Calculated properties

Compound & Symmetry & System & Functional & Remark & Result & expt. \\
\hline
YAg3Te3 & R-3 & - & r2SCAN+SOC & - & Seebeck coefficient along a at zero doping and T = 600 K 601 uV/K; Seebeck coefficient along a at zero doping and T = 900 K 406 uV/K; Seebeck coefficient Sc of the undoped material at 900 K 137 uV/K & - \\
Sr2YSbO6(010) surface & P21/c & 5.9 Å thin film & rev-vdW-DF2 & - & surface EA 2.82 eV & - \\
Ag5IO6 & R-3c & - & r2SCAN, corrected for spin-orbit coupling & - & enthalpy of formation -0.26 eV/atom & - \\
Ti3NbZn8 & P3m1 & - & PET-OMat-S (machine-learned potential) & - & C44 58.68 GPa; Hill-averaged Poisson ratio 0.259; longitudinal acoustic velocity (polycrystalline average) 5.201 km s⁻¹; vt (polycrystal) 2.968 km s⁻¹; θD^el 396.4 K & - \\
MnFe7 & Fm-3m & using the MnNi7 cell parameters & HSE06 & - & magnetic moment 3.02 Bohr magnetons per atom & - \\
trigonal Si3N4 (10-10) grown on monoclinic Ba3P14 (10-1) & - & - & r2SCAN+rVV10 with HSE06 band edges & - & valence band step from Ba3P14 to Si3N4 0.04 eV; conduction band step from Ba3P14 to Si3N4 3.75 eV & - \\
NaGdCl4 & P-1 & - & r2SCAN+rVV10 and HSE06 & - & high-frequency dielectric constant 2.97; ionic dielectric constant 4.39; n 1.72; birefringence magnitude 0.058; reflectance R (hν < Eg) 0.070; electronic polarizability αe 14.1 Å³ per formula unit & - \\
Fr2Ga2As2O & C2/m & - & r2SCAN+rVV10 & - & E above hull 0.0 meV atom⁻¹; ρ 6.62 g/cm³; SOC-corrected formation energy -0.970 eV/atom & - \\
wurtzite BeO & - & vacancy on the Be sublattice paired with Li replacing Be & HSE06 & Li_Be–v_Be can rearrange into a lower defect & binding energy of the complex (Fermi level in the middle of the gap, isolated defects minus complex) -1.18 eV; binding energy of the complex (Fermi level at the conduction band minimum, isolated defects minus complex) -1.18 eV; binding energy of the complex (neutral pair from neutral constituents, isolated defects minus complex) 1.07 eV & - \\
TiPt2Se4Te2 & P-3m1 & uniaxial strain ∥ [11-20]: +2% & r2SCAN+D3(BJ) & - & a-axis length 3.793 Å; c lattice constant 16.44 Å; ρ 8.079 g/cm³; nearest-neighbor distance averaged over all atoms 2.580 Å; smallest first-neighbour distance of platinum 2.544 Å; longest Pt bond length in the first coordination shell 2.632 Å & - \\
Mg2NiCu3 & R-3m & - & r2SCAN & - & volume per atom 13.7 Å³ per atom & - \\
MnAl & P4/mmm & - & BEEF-vdW & - & mean density of states in a window of roughly ±0.2 eV centred on EF 0.993 states/eV per atom; average vF 2.601 10⁵ m/s; spin polarization near the Fermi level -76.08 %; largest atomic spin magnetic moment 1.913 Bohr magnetons & MnAl (τ, P4/mmm): ordered moment = 1.94 μB (for Mn) \\